First-principles data

crystal, space group, theory, remark, magnetic moment [μB/formula unit]
Nd₅AsSe₄, Immm, r2SCAN, 4f moments left out, 0.00
CaCoNiP2, I-4m2, PBEsol, other calculations of this phase find no net moment, 0.64